Calculated properties

[r2SCAN+rVV10 with HSE06 band edges] Fd-3m LuRh2(111) on P42/mnm TiO2(101) (remark: this method failed a lab check: a barrier's change between two metals on one substrate): Schottky barrier to the conduction band = 0.43 eV, Schottky barrier to the valence band = 2.94 eV
[r2SCAN+rVV10 with HSE06 band edges] Mg(0001) contact on Mg₂GeO₄(110) (remark: this method failed a lab check: a barrier's change between two metals on one substrate): Schottky barrier to the conduction band = 0.773 eV, Schottky barrier to the valence band = 4.48 eV